## CsAg2VSe3S (No. 5), elements: metals
r²SCAN results
lowest E_f (antisite pair): 1.11 eV

## Fe5RhAl6 (No. 10)
r²SCAN results
lowest E_f (antisite pair): 0.08 eV